## Na2PbTeSe (Cmcm)
r2SCAN+rVV10 results
hole mass parallel to the c-axis: 0.13 mₑ
hole effective mass along the a axis: 0.19 mₑ

## Mn2Rh (Cmcm)
DFT (r2SCAN) results
largest sphere-integrated spin magnetisation: 3.78 Bohr magnetons